{"formula": "Ir₂RhZr₃", "sg": "Immm, no. 71", "xc": "DFT (r2SCAN)", "ΔEf [eV atom⁻¹]": -0.97}
{"formula": "GeBiSe₃", "sg": "R3̄, no. 148", "xc": "rVV10", "ΔEf [eV atom⁻¹]": -0.32}
{"formula": "NiAuS₂", "sg": "P6₃/mmc, no. 194", "xc": "optPBE-vdW", "remark": "doubtful: it includes the strain energy of another functional's geometry", "ΔEf [eV atom⁻¹]": -0.32}
{"formula": "Zn₄Y₂LaSi₄", "sg": "Immm, no. 71", "xc": "DFT (r2SCAN)", "ΔEf [eV atom⁻¹]": -0.59}
{"formula": "BeSiB2As4", "sg": "I-4", "xc": "DFT (r2SCAN)", "ΔEf [eV atom⁻¹]": -0.13}
{"formula": "AgCrOF4", "sg": "P-1", "xc": "r2SCAN+U", "ΔEf [eV atom⁻¹]": -1.97}
{"formula": "Ag4InBi3Sb4", "sg": "Pm", "xc": "DFT (PBEsol)", "ΔEf [eV atom⁻¹]": 0.08}
{"formula": "SnHf₄C₂As", "sg": "P6̄m2, no. 187", "xc": "hybrid DFT (HSE06)", "remark": "doubtful: it includes the strain energy of another functional's geometry", "ΔEf [eV atom⁻¹]": -0.99}
{"formula": "GaCaSr₂N₃", "sg": "P4/mmm, no. 123", "xc": "BEEF-vdW", "ΔEf [eV atom⁻¹]": -0.61}
{"formula": "Ga₅In₂PSb₆", "sg": "R3m, no. 160", "xc": "DFT (r2SCAN)", "ΔEf [eV atom⁻¹]": -0.21}
{"formula": "SnPt₁₅Mn₄", "sg": "P4/mmm, no. 123", "xc": "DFT (r2SCAN)", "ΔEf [eV atom⁻¹]": -0.48}
{"formula": "RhSi", "sg": "P2₁/c, no. 14", "xc": "r2SCAN0", "ΔEf [eV atom⁻¹]": -1.12, "observed": "RhSi (P213): formation enthalpy = -122.17 kJ/mol"}
{"formula": "Al₃Co₂Si", "sg": "Pn3̄m, no. 224", "xc": "DFT (PBEsol)", "ΔEf [eV atom⁻¹]": -0.37}
{"formula": "PtIrCo₆", "sg": "P4/mmm, no. 123", "xc": "DFT (PBEsol)", "ΔEf [eV atom⁻¹]": 0.01}
{"formula": "TiZr2Se3Te2S", "sg": "Cm", "xc": "SevenNet-0 (machine-learned potential)", "remark": "doubtful: it includes the strain energy of another functional's geometry", "ΔEf [eV atom⁻¹]": -1.15}
{"formula": "Mo2Ni", "sg": "I4/mcm", "xc": "PET-OMat-S (machine-learned potential)", "ΔEf [eV atom⁻¹]": 0.07}
{"formula": "ZnGe(As₀.₇₅P₀.₂₅)₂", "sg": "I4̄2d, no. 122", "case": "random-alloy phase", "xc": "DFT (r2SCAN)", "ΔEf [eV atom⁻¹]": -0.24}
{"formula": "ReAcCaO₆", "sg": "P312, no. 149", "xc": "DFT (r2SCAN)", "ΔEf [eV atom⁻¹]": -2.71}
{"formula": "Mn₆V₂Nb", "sg": "Fmmm, no. 69", "xc": "DFT (r2SCAN)", "ΔEf [eV atom⁻¹]": -0.08}
{"formula": "HfMgN₂", "sg": "R3̄m, no. 166", "xc": "hybrid DFT (HSE06)", "ΔEf [eV atom⁻¹]": -1.52}
{"formula": "ordered Mg₀.₅Zn₀.₅CuGa", "sg": "P3̄m1, no. 164", "xc": "DFT (PBEsol)", "ΔEf [eV atom⁻¹]": -0.08}
{"formula": "GaMg₂", "sg": "P4/nmm, no. 129", "xc": "DFT-LDA", "remark": "doubtful: it includes the strain energy of another functional's geometry", "ΔEf [eV atom⁻¹]": -0.10, "observed": "GaMg2 (P-62c): formation enthalpy = -35.1 kJ/mol (referred to solid Mg and solid Ga)"}
{"formula": "Li4Ba3SrP4", "sg": "C2/m", "xc": "DFT-LDA", "ΔEf [eV atom⁻¹]": -0.98}
{"formula": "Sb₄SiTe₇", "sg": "P3̄m1, no. 164", "xc": "optB86b-vdW", "ΔEf [eV atom⁻¹]": -0.07}